Calculations on RaTlBi intermetallic (space group P3m1) with r2SCAN+rVV10 yield an E<sub>hull</sub> of 0.0 meV per atom, a cohesive energy of 2.88 eV per atom, a density of 8.89 g cm⁻³ and a formation energy per atom including spin-orbit coupling of -0.696 eV per atom. With r2SCAN+U, we obtain for iron(III) arsenate (space group P6<sub>4</sub>22) an E<sub>hull</sub> of 71 meV per atom and a density of 3.01 g cm⁻³. When FeAsO4 (monoclinic, P21/c) is measured, the density is 4.32 g/cm³ (single crystal, specific gravity). With r²SCAN, we obtain for NaSr2LaTi4O12 (space group P-42m) an E<sub>hull</sub> of 14 meV per atom, a cohesive energy of 6.45 eV per atom and a density of 5.10 g cm⁻³. Calculations on Ag2PbHgBr6 (space group R3) with r2SCAN+rVV10 yield an E<sub>hull</sub> of 41 meV per atom, a cohesive energy of 2.52 eV per atom, a density of 6.23 g cm⁻³ and a formation energy per atom including spin-orbit coupling of -0.579 eV per atom. Calculations on PdInTaO6 (space group P42nm) with r²SCAN yield an E<sub>hull</sub> of 87 meV per atom, a cohesive energy of 5.34 eV per atom, a density of 7.84 g cm⁻³ and a formation energy per atom including spin-orbit coupling of -1.838 eV per atom. Calculations on La<sub>5</sub>Cu<sub>2</sub>Au intermetallic (space group I4/mcm) with r²SCAN yield an E<sub>hull</sub> of 47 meV per atom, a cohesive energy of 4.13 eV per atom, a density of 7.47 g cm⁻³ and a formation energy per atom including spin-orbit coupling of -0.284 eV per atom. Calculations on calcite-type cobaltous carbonate with r2SCAN+U yield an E<sub>hull</sub> of 0.0 meV per atom and a density of 4.22 g cm⁻³. Experimentally, it has a density of 4.2 g/cm³. Calculations on rhombohedral RbBe₂UCl₈ (space group R3̄) with r2SCAN+U yield an E<sub>hull</sub> of 48 meV per atom and a density of 3.29 g cm⁻³.